First-principles data

HSE06 predicts that SrAl2Te2Se2 (space group Cccm) has an optical dielectric constant of 5.63, a n of 2.37, an optical birefringence of 0.304, a sub-gap reflectivity R of 0.166 and a high-frequency polarizability α_∞ of 30.5 Å³ per formula unit.

r2SCAN predicts that BaSrTe2 (space group P4/mmm) (at 3 GPa) has a lowest zone-center optical phonon frequency (negative if imaginary) of 42.95 cm^-1, a mean phonon thermal conductivity κ_ph at a temperature of 300 K of 9.625 W m-1 K-1, a phonon thermal conductivity perpendicular to the c-axis at 300 K of 10.06 W m-1 K-1, a c-axis lattice thermal conductivity at 300 K of 8.748 W m-1 K-1 and an isotropic average of the lattice thermal conductivity tensor at 300 K in the absence of isotopic disorder of 9.880 W m-1 K-1.

r2SCAN predicts that Lu1 Ni1 Pb1 (space group P-62m, #189) has a B_0 of 98 GPa.

r2SCAN gives Al1 Ge1 Ru2 (space group P4/mmm, #123) an average volume per atom of 13.3 Å3/atom.

r2SCAN gives KTP-type RbSc(AsO4)F an average volume per atom of 16.4 Å3/atom.

r2SCAN gives As1 B1 Ba1 O5 (space group P3121, #152) (T = 300 K) a median group velocity v_g of the heat carriers of 2.6 km/s.

r2SCAN predicts that Ba1 O6 V2 (space group P-31m, #162) has an energy above the hull (EAH) of 94 meV/atom, a cohesive energy of 5.91 eV atom⁻¹ and a mass density of 4.54 g/cm³.

MACE-MPA-0 (machine-learned potential) gives Pd5 Pt1 (space group P-62m, #189) a B_0 of 158 GPa.

derived from AMSET without the carriers' screening of phonons (r2SCAN's bands fitted to HSE06's, with spin-orbit coupling), and from the phonons' Boltzmann equation (r2SCAN+rVV10) predicts that Ga2 Sb1 Se4 (space group P4/nnc, #126) has an n-type zT_max at 900 K with κ_lat extrapolated from 300 K of 0.385.

r2SCAN gives F6 Si1 Tl2 (space group Fm-3m, #225) an energy separation between the two highest valence bands of 0.10 eV.

r2SCAN gives LaPtZn2Ga (space group Imm2) a B_0 of 94 GPa.

r2SCAN predicts that Co1 Cu1 Pd4 (space group P4/mmm, #123) has a ρλ product along the least favorable axis of 15.9 ×10⁻¹⁶ Ω m² and a spin polarization of the current of 25 %.

r2SCAN+rVV10 gives Ag2 Se4 Si1 Zn1 (space group Pc, #7) a magnetization M of 0.00 Bohr magnetons per atom.

r2SCAN predicts that Ba3 O9 Tm4 (space group R32, #155) has a shortest Tm–O bond length of 2.17 Å and a shortest Ba–O bond length of 2.69 Å.

HSE06 predicts that C14H16N14Zn (space group C2/m) has a calculated energy gap of 4.78 eV.

r2SCAN predicts that MgBeSe2 (space group Cm) has a shortest Be–Se bond length of 2.23 Å and a shortest Mg–Se bond length of 2.53 Å.